DFT results

SrSc2F8 (C2/m), F vacancy, site 4i at 0.39 0 0.22; HSE; donor level (+1/0) above Ev 7.31 eV; donor level (+1/0) below Ec 0.79 eV; acceptor level (0/-1) above Ev 8.07 eV; acceptor level (0/-1) below Ec 0.03 eV
lanthanum vanadium oxide (La3VO6) (Cmc2_1); r2SCAN+U and HSE06; centre of the most intense infrared absorption band 288 cm^-1; highest infrared intensity among the vibrational modes 878 km/mol; total infrared absorption intensity 9592 km/mol; ωLO,max 654 cm^-1
Dy3CuGeS7 (P6_3), at 600 K; r²SCAN; phonon frequency below which 50% of the heat is carried for a grain size of 100 nm 39 cm^-1; phonon frequency below which 90% of the heat is carried for a grain size of 100 nm 95 cm^-1
Cs6UO6 (R-3); r2SCAN+rVV10; mean Bader atomic volume of cesium 34.1 Å³; mean Bader atomic volume of uranium 14.5 Å³; mean Bader atomic volume of oxygen 16.0 Å³
Na8PbSi6O18 (R-3m); r²SCAN; ΔHf -2.51 eV per atom
Zr-Fe-Ru compound Zr2FeRu (Fm-3m); r²SCAN; slope of ln(magnetic moment) vs. ln(volume) 2.41; modulus of hydrostatic compression 162 GPa
ordered In0.75Ga0.25N (Cm), neutral indium vacancy (V(In)), site 2a at 0.24 0 0.91, In-rich; r²SCAN; defect formation energy (no ionic relaxation) 6.74 eV
Zn-Ga-Al compound ZnGa4Al7 (P-3m1); r²SCAN; K0 80 GPa
Ti-Pd-Cu compound TiPd2Cu2 (C2/m); r²SCAN; C_abs/V of a small sphere in water (400–700 nm) 10 μm²/μm³; C_abs/V of a small sphere in water (700–1350 nm) 4.0 μm²/μm³
Ca-Ru-Cu compound Ca3RuCu2 (Pmmm); r²SCAN; crystallographic density Dx 3.97 g/cc; energy above the lowest-energy combination of other phases 80 meV atom⁻¹; E_coh 3.39 eV per atom; D(EF) 0.64 per eV per atom
Ca2AlTaO6 (P4mm); r²SCAN; SOC-corrected cohesive energy 6.49 eV per atom
Bi2PdF8 (C2/m); r2SCAN+rVV10; C46 -6.4 GPa
ordered BaAu2In0.5Al1.5 (P-4m2); r²SCAN; C_abs/V of a small sphere in water (400–700 nm) 26 μm²/μm³; C_abs/V of a small sphere in water (700–1350 nm) 4.4 μm²/μm³
KC6O3NH2Cl2 (P-1); HSE; computed minimum direct energy gap 2.19 eV; computed Eg (with SOC) 2.19 eV
TiN(001)/ZrSiO4(100) (zircon structure) interface; r2SCAN+rVV10 with HSE06 band edges; Ec − EF at the interface 1.18 eV
Sc-Cd-Ga-Al compound ScCdGaAl (Pmmm), on the lattice of ScZnGaAl; GGA-PBEsol; lowest zone-center optical phonon frequency (negative if imaginary) 129.8 cm^-1